At the r2SCAN+rVV10 level, monoclinic Rb₂TiI₄Br₂ (space group C2/m) shows a m*h,b of 0.57 mₑ, a m*h (6° off [101̄]) of 3.3 mₑ and a m*h (31° off [101]) of 7.8 mₑ.

At the r2SCAN level, K3Ca2IrO6 (space group C2/m) shows a m*h,b of 8.3 mₑ and a hole effective mass at 2° from the normal to the bc plane of 16 mₑ.

At the r2SCAN level, Na4CaU3N8 (space group R-3m) shows a hole eff. mass (ab plane) of 1.1 mₑ.

At the r2SCAN+rVV10 level, Ag2ZnBr2Cl2 (space group Pmn21) shows an a-axis hole mass mh,a of 2.2 mₑ, a m*h,b of 4.1 mₑ and a hole effective mass along c of 8.7 mₑ.